Calculated properties

r2SCAN with spin–orbit coupling predicts that monoclinic SrNpN3 [C2/m] has a magnitude of the valence-band spin splitting of 0.00 meV, a valence-band spin-splitting strength αv of 0.00 eV Å, a conduction-electron spin splitting of 0.00 meV and a conduction-band spin-splitting constant α of 0.00 eV Å.
LDA gives trigonal ZrSnSe2Te2 [P3m1] an electronic DOS in a window of about ±0.2 eV centered on the Fermi energy of 0.301 states/eV per atom.